crystal, space group, method, remark, BTE-calculated LTC along the a axis at 300 K using r2SCAN+U [W m-1 K-1], b-axis lattice thermal conductivity κl at T = 300 K from Boltzmann transport theory at the r²SCAN+U level [W m-1 K-1], c-axis lattice thermal conductivity at 300 K from the Boltzmann transport equation with r2SCAN+U [W m-1 K-1], "lattice thermal conductivity along the most conductive direction at 300 K (BTE, r2SCAN+U) [W m-1 K-1]", directionally averaged isotopically pure lattice thermal conductivity κ_lat at 300 K from the Boltzmann transport equation with r²SCAN+U [W m-1 K-1]
NaMn(CO3)2, P-1, r²SCAN+U, without scattering by spins, 8.44, 5.48, 3.23, 8.45, 5.15
NiTiTeO6, P-31c, r²SCAN+U, without scattering by spins, 8.13, 8.13, 6.69, 8.13, 7.76